DFT results

formula, space group, method, remark, result
Hf2ZrNiPd3As4, Pm, HSE06 + SOC, -, Seebeck coefficient α at room temperature without doping -8 μV K⁻¹; Seebeck coefficient α at 600 K without doping 1 μV K⁻¹; Seebeck coefficient α at 900 K without doping 5 μV K⁻¹
orthorhombic tantalum nickel sulfide, "Cmcm, #63", r2SCAN + SOC, "The undoped crystal's own electrons and holes change the coefficient by 10 μV/K or more up to 10²⁰ per cm³ at 300 K, up to 10²⁰ at 600 K and up to 10²¹ at 900 K, and the second set's often at heavier doping and lower temperature too. Those values, of which some even have their sign reversed, hang on the gap, and on giving electrons and holes the same relaxation time. r2SCAN usually makes a gap too narrow. HSE06 gives these bands a gap of 0.46 eV", Seebeck coefficient α at room temperature without doping -5 μV K⁻¹; Seebeck coefficient α at 600 K without doping -12 μV K⁻¹; Seebeck coefficient α at 900 K without doping -31 μV K⁻¹
CuAu-ordered InGaP2, -, r2SCAN + SOC, -, Seebeck coefficient α at 900 K without doping -375 μV K⁻¹
Ca3InAs2N, Immm, r2SCAN + SOC, "The undoped crystal's own electrons and holes change the coefficient by 10 μV/K or more up to 10¹⁹ per cm³ at 300 K, up to 10²⁰ at 600 K and up to 10²⁰ at 900 K, and the second set's often at heavier doping and lower temperature too. Those values, of which some even have their sign reversed, hang on the gap, and on giving electrons and holes the same relaxation time. r2SCAN usually makes a gap too narrow. HSE06 gives these bands a gap of 0.02 eV", Seebeck coefficient α at room temperature without doping -80 μV K⁻¹; Seebeck coefficient α at 600 K without doping -95 μV K⁻¹; Seebeck coefficient α at 900 K without doping -97 μV K⁻¹
tetragonal silver orthovanadate, "I-42m, #121", r2SCAN + SOC, "The undoped crystal's own electrons and holes change the coefficient by 10 μV/K or more up to 10¹⁸ per cm³ at 600 K and up to 10¹⁹ at 900 K, and the second set's often at heavier doping and lower temperature too. Those values, of which some even have their sign reversed, hang on the gap, and on giving electrons and holes the same relaxation time. r2SCAN usually makes a gap too narrow. HSE06 gives these bands a gap of 1.98 eV", Seebeck coefficient α at 600 K without doping -410 μV K⁻¹; Seebeck coefficient α at 900 K without doping -335 μV K⁻¹
chalcopyrite InGaSb2, -, HSE06 + SOC, -, Seebeck coefficient α at room temperature without doping -522 μV K⁻¹; Seebeck coefficient α at 600 K without doping -256 μV K⁻¹; Seebeck coefficient α at 900 K without doping -194 μV K⁻¹
hexagonal diamond silicon, "P63/mmc, #194", HSE06 + SOC, -, Seebeck coefficient along a at zero doping and T = 600 K -348 μV K⁻¹; Seebeck coefficient along a at zero doping and T = 900 K -269 μV K⁻¹; undoped c-axis Seebeck coefficient at 600 K 305 μV K⁻¹; undoped c-axis Seebeck coefficient at 900 K 207 μV K⁻¹
tetragonal TmBi2O4Cl, "P4/mmm, #123", r2SCAN + SOC, -, Seebeck coefficient α at 900 K without doping -633 μV K⁻¹
tetragonal CuHg2AlS4, "I-4, #82", r2SCAN + SOC, "The undoped crystal's own electrons and holes change the coefficient by 10 μV/K or more up to 10¹⁹ per cm³ at 600 K and up to 10²⁰ at 900 K, and the second set's often at heavier doping and lower temperature too. Those values, of which some even have their sign reversed, hang on the gap, and on giving electrons and holes the same relaxation time. r2SCAN usually makes a gap too narrow. HSE06 gives these bands a gap of 1.33 eV", Seebeck coefficient α at room temperature without doping -665 μV K⁻¹; Seebeck coefficient α at 600 K without doping -318 μV K⁻¹; Seebeck coefficient α at 900 K without doping -213 μV K⁻¹
sylvanite (AgAuTe4), -, r2SCAN + SOC, "The undoped crystal's own electrons and holes change the coefficient by 10 μV/K or more up to 10²⁰ per cm³ at 300 K, up to 10²⁰ at 600 K and up to 10²⁰ at 900 K, and the second set's often at heavier doping and lower temperature too. Those values, of which some even have their sign reversed, hang on the overlap, and on giving electrons and holes the same relaxation time. r2SCAN can close a real gap. HSE06 gives these bands a gap of 0.05 eV", Seebeck coefficient α at room temperature without doping 4 μV K⁻¹; Seebeck coefficient α at 600 K without doping -6 μV K⁻¹; Seebeck coefficient α at 900 K without doping -9 μV K⁻¹
marcasite-type FeP2, Pnnm, HSE06 + SOC, -, Seebeck coefficient along a at zero doping and T = 900 K -241 μV K⁻¹; undoped b-axis Seebeck coefficient at 900 K 844 μV K⁻¹; undoped c-axis Seebeck coefficient at 900 K -429 μV K⁻¹
orthorhombic Mg2InSbN4, "Pmn21, #31", r2SCAN + SOC, -, Seebeck coefficient along a at zero doping and T = 900 K -736 μV K⁻¹; undoped b-axis Seebeck coefficient at 900 K -768 μV K⁻¹; undoped c-axis Seebeck coefficient at 900 K -711 μV K⁻¹
monoclinic Cd2Ge2AsP3, "C2, #5", HSE06 + SOC, -, intrinsic thermopower along the most conductive direction at 900 K -424 μV K⁻¹; zero-doping Seebeck coefficient at 900 K in the second most conductive principal direction -457 μV K⁻¹; undoped Seebeck coefficient along the third-best conducting direction at 900 K -487 μV K⁻¹
Ag2ZnSnTe3S, Cm, r2SCAN + SOC, "The undoped crystal's own electrons and holes change the coefficient by 10 μV/K or more up to 10¹⁹ per cm³ at 300 K, up to 10²⁰ at 600 K and up to 10²⁰ at 900 K, and the second set's often at heavier doping and lower temperature too. Those values, of which some even have their sign reversed, hang on the gap, and on giving electrons and holes the same relaxation time. r2SCAN usually makes a gap too narrow. HSE06 gives these bands a gap of 0.39 eV", intrinsic thermopower along the most conductive direction at room temperature 25 μV K⁻¹; intrinsic thermopower along the most conductive direction at 600 K 60 μV K⁻¹; intrinsic thermopower along the most conductive direction at 900 K 72 μV K⁻¹; zero-doping Seebeck coefficient at room temperature in the second most conductive principal direction -147 μV K⁻¹; zero-doping Seebeck coefficient at 600 K in the second most conductive principal direction -193 μV K⁻¹; zero-doping Seebeck coefficient at 900 K in the second most conductive principal direction -201 μV K⁻¹
orthorhombic Ca2MgBiSb, "Cmc21, #36", r2SCAN + SOC, "The undoped crystal's own electrons and holes change the coefficient by 10 μV/K or more up to 10¹⁹ per cm³ at 600 K and up to 10¹⁹ at 900 K, and the second set's often at heavier doping and lower temperature too. Those values hang on the gap, and on giving electrons and holes the same relaxation time. r2SCAN usually makes a gap too narrow. HSE06 gives these bands a gap of 0.35 eV", Seebeck coefficient α at room temperature without doping 64 μV K⁻¹; Seebeck coefficient α at 600 K without doping 1 μV K⁻¹; Seebeck coefficient α at 900 K without doping -16 μV K⁻¹
tetragonal SrSn3Te4, "P4/mmm, #123", r2SCAN + SOC, "The undoped crystal's own electrons and holes change the coefficient by 10 μV/K or more up to 10¹⁸ per cm³ at 600 K and up to 10¹⁹ at 900 K, and the second set's often at heavier doping and lower temperature too. Those values hang on the gap, and on giving electrons and holes the same relaxation time. r2SCAN usually makes a gap too narrow. HSE06 gives these bands a gap of 0.29 eV", Seebeck coefficient α at room temperature without doping 92 μV K⁻¹; Seebeck coefficient α at 600 K without doping 97 μV K⁻¹; Seebeck coefficient α at 900 K without doping 68 μV K⁻¹